At the DFT (r2SCAN) level, Bi1 Rh1 S1 [P2_13] shows a unit cell volume (Z = 4) of 236.4 Å³.
According to DFT (r2SCAN), Cl1 Cu1 Mg2 O2 [R-3m] has a unit cell volume (hexagonal axes) of 247.5 Å³ and a number of atoms in the cell of 18.
At the r²SCAN+U level, Ba1 Co1 O5 Sm2 [Immm] shows a unit cell volume (18 atoms) of 262.1 Å³.
At the DFT (r2SCAN) level, Ag3 Cu1 Sr2 [Fmmm] shows a unit cell volume (Z = 8) of 1227 Å³.
At the hybrid DFT (HSE06) level, F1 Li1 Pb1 Te1 [P4/nmm] shows a unit cell volume of 176.1 Å³ and a number of atoms in the cell of 8.
At the DFT (r2SCAN) level, C1 Ru1 Sc2 Zn1 [P4/mmm] shows a unit cell volume of 79.40 Å³ and a number of formula units Z of 1.
At the OFR2 level, Hg2 Mg1 Te3 [Imm2] shows a unit cell volume of 408.7 Å³ and a number of atoms in the cell of 12.
According to DFT (r2SCAN), Ba2 O6 Os1 Pb1 [C2/m] has a unit cell volume of 317.8 Å³ and a number of formula units Z of 2.
According to DFT (r2SCAN), Mo1 Nb1 [Cmmm] has a unit cell volume (4 atoms) of 66.62 Å³.
At the r²SCAN+U level, Au2 Cr1 F6 Li1 [Fm-3m] shows a unit cell volume of 476.4 Å³, a number of formula units Z of 4 and a volume per atom of 11.91 Å³.
At the DFT (PBEsol) level, Co1 S2 Sb1 Te2 [P-6m2] shows a unit cell volume (6 atoms) of 127.3 Å³.
According to DFT (r2SCAN), La2 Ni2 Sn1 [P4/mbm] has a unit cell volume of 224.6 Å³ and a number of atoms in the cell of 10.